Simulation summary

crystal & space group & theory & remark & total magnetic moment [μB per formula unit] \\
\hline
L10 FePt & - & r²SCAN & - & 3.56 \\
PaF5 & I422 & r2SCAN+rVV10 & - & 0.00 \\
Rb2TeS4 & C2/m & r2SCANh & - & 0.00 \\
monoclinic Ag3 F6 In1 & P21/c & r2SCAN+rVV10 & - & 0.00 \\
trigonal Ba1 O8 Ru1 V2 & P-3m1 & r2SCAN+D3(BJ)-ATM & another spin order may be lower & 2.00 \\
monoclinic Cd2 Cr4 F2 O9 & C2/m & PBE+U & another spin order may be lower & 8.01 \\
monoclinic Cr3 H2 O6 & C2/m & r2SCAN+U & - & 8.00 \\
KCO2(NO3) & P1 & r²SCAN & - & 0.00 \\
tetragonal Al1 In1 S2 & I4/mcm & r2SCAN+rVV10 & - & 0.00 \\
monoclinic Hg1 Mg1 O4 P1 & C2/c & r2SCAN+rVV10 & - & 0.00 \\
tetragonal Co1 Mn1 V2 & P4/mmm & LDA & - & 1.01 \\
orthorhombic Sb2 U1 & Pnma & r²SCAN & another spin order may be lower & 2.29 \\
orthorhombic Ge4 Ir2 Pa1 Y1 & Immm & r²SCAN & - & 0.00 \\
orthorhombic Bi1 Lu1 O7 Y2 & Cmcm & r²SCAN & - & 0.00 \\
B-type Nd2O3 & C2/m & PBEsol & 4f moments left out & 0.00 \\
rhombohedral Li4 Mg9 O16 Ta2 & R-3m & r²SCAN & - & 0.00 \\
trigonal O1 Zr3 & P-31m & r²SCAN & - & 0.00 \\
Dy4Mg2HfZrO12 & P-1 & r2SCAN+rVV10 & 4f moments left out & 0.00 \\
cubic Ir1 Mg1 O6 Sr2 & Fm-3m & r²SCAN & not the ground state & 2.97 \\
trigonal Ag1 Se6 Ti2 V1 & P-31m & r2SCAN+rVV10 & - & 0.00 \\
tetragonal Ge1 La1 Pt1 & I41md & r²SCAN & - & 0.00 \\
rhombohedral Cl18 Eu1 Nb6 & R-3 & r2SCAN+rVV10 & - & 0.39 \\
rhombohedral Cl6 Cr1 W1 & R-3 & HSE06 & not the ground state & 0.00 \\
tetragonal Pd2 Pt1 V1 & P4/mmm & rSCAN & other calculations of this phase find no net moment & 1.34 \\
tetragonal Hf18 Te17 & P4mm & r2SCAN+D3 & - & 0.00 \\
orthorhombic Cs2 Te1 & Pnma & r2SCAN+rVV10 & - & 0.00 \\
Ba3CaMn3O9 & P-6m2 & PBE+U & - & 0.00 \\
tetragonal Cr1 Pt6 Re1 & P4/mmm & rMS-RPBEl & another spin order may be lower & 4.30 \\
Fe3SO6 & R3 & rSCAN & doubtful: the smearing may have much effect on the result; another spin order may be lower & 3.89 \\
rhombohedral In4 Pt3 Sn1 & R-3m & r2SCAN+rVV10 & - & 0.00 \\
tetragonal C1 Fe2 Sn1 V1 & P4/mmm & r²SCAN & not the ground state & 4.69 \\
rhombohedral K1 Li1 Pb2 Te3 & R3m & r²SCAN & - & 0.00 \\